Calculated properties

Cu3Zn4Al (C2/m) / r2SCAN / enthalpy of formation -0.11 eV/atom
Pt3Te2 (C2/c) / r2SCAN / enthalpy of formation -0.20 eV/atom
LaFeBN (P4/nmm) / r2SCAN / enthalpy of formation -0.88 eV/atom
RbTlSnTe2 (C2/m) / r2SCAN+rVV10 / enthalpy of formation -0.55 eV/atom
La2ZnSb (Amm2) / r2SCAN+rVV10 / enthalpy of formation -0.86 eV/atom
Pd2AuGa (P4/mmm) / r2SCAN / enthalpy of formation -0.43 eV/atom
RbLiTeO4 (I-4) / r2SCAN+D3(BJ)-ATM / enthalpy of formation -1.58 eV/atom
MoSi2 (Pnma) / r2SCAN / enthalpy of formation -0.46 eV/atom; vs measured: MoSi2 (I4/mmm): formation enthalpy = -31.48 kcal/mol (298 K)